First-principles data

| Formula | Symmetry | Theory | Result |
|---|---|---|---|
| AlPt2CaSi | P4/nmm | AM05 | unit cell volume (10 atoms) 176.2 Å³ |
| HfSrBaS4 | Cmmm | HISS | unit-cell volume (28 atoms) 743.0 Å³; volume per atom 26.54 Å³ |
| spinel Sn3N4 | Fd-3m | SCAN | volume of the unit cell 738.7 Å³; number of formula units Z 8 |
| ZrCu2S3 | C2/m | PET-MAD-S 1.6 (machine-learned potential) | unit cell volume 454.0 Å³; number of formula units Z 4 |